{"formula": "NbFe8Al3", "sg": "P3m1", "xc": "r2SCAN + SOC", "Nb orbital magnetic moment (spin quantization axis along c) [Bohr magnetons]": -0.022, "niobium orbital moment m_orb for S ∥ a [Bohr magnetons]": -0.019}
{"formula": "NbFe5", "sg": "F-43m", "xc": "r2SCAN + SOC", "niobium orbital moment m_orb for S ∥ a [Bohr magnetons]": -0.019}
{"formula": "CoNi5Rh2", "sg": "I4/mmm", "xc": "r2SCAN + SOC", "Co orbital magnetic moment (spin quantization axis along c) [Bohr magnetons]": 0.073, "cobalt orbital moment m_orb for S ∥ a [Bohr magnetons]": 0.076}
{"formula": "MgNiPt2", "sg": "I4/mmm", "xc": "r2SCAN + SOC", "Ni orbital magnetic moment (spin quantization axis along c) [Bohr magnetons]": 0.069, "platinum orbital moment m_orb for S ∥ a [Bohr magnetons]": 0.055}
{"formula": "Ti6CoRh", "sg": "I4/mmm", "xc": "r2SCAN + SOC", "Co orbital magnetic moment (spin quantization axis along c) [Bohr magnetons]": 0.040, "cobalt orbital moment m_orb for S ∥ a [Bohr magnetons]": 0.042}
{"formula": "ScZr3Ti2", "sg": "P-62m", "xc": "r2SCAN + SOC", "Ti orbital magnetic moment (spin quantization axis along c) [Bohr magnetons]": -0.010}
{"formula": "CaVF4", "sg": "I41md", "xc": "r2SCAN + SOC", "V orbital magnetic moment (spin quantization axis along c) [Bohr magnetons]": -0.027, "orbital moment μ_L of V with magnetisation parallel to [1 −1 0] [Bohr magnetons]": -0.027}
{"formula": "Hf3FeCo8", "sg": "R3m", "xc": "r2SCAN + SOC", "Fe orbital magnetic moment (spin quantization axis along c) [Bohr magnetons]": 0.079, "iron orbital moment m_orb for S ∥ a [Bohr magnetons]": 0.080}
{"formula": "Ti2CrPt2CuAl2", "sg": "P-4m2", "xc": "r2SCAN + SOC", "titanium orbital moment m_orb for S ∥ a [Bohr magnetons]": 0.001}
{"formula": "V2CS", "sg": "R-3m", "xc": "r2SCAN + SOC", "V orbital magnetic moment (spin quantization axis along c) [Bohr magnetons]": -0.012, "vanadium orbital moment m_orb for S ∥ a [Bohr magnetons]": -0.016}
{"formula": "Ti2TaCo3", "sg": "P4/mmm", "xc": "r2SCAN + SOC", "Ti orbital magnetic moment (spin quantization axis along c) [Bohr magnetons]": -0.006}
{"formula": "CaMnRuAs2", "sg": "I-4m2", "xc": "r2SCAN + SOC", "orbital magnetic moment of ruthenium with spins along the b axis [Bohr magnetons]": 0.001}
{"formula": "Nb2Mn3Si", "sg": "P63/mmc", "xc": "r2SCAN + SOC", "Nb orbital magnetic moment (spin quantization axis along c) [Bohr magnetons]": -0.004, "niobium orbital moment m_orb for S ∥ a [Bohr magnetons]": -0.004}
{"formula": "W3Fe", "sg": "Cmmm", "xc": "r2SCAN + SOC", "iron orbital moment m_orb for S ∥ a [Bohr magnetons]": 0.126, "Fe orbital magnetic moment (spin quantization axis along c) [Bohr magnetons]": 0.084}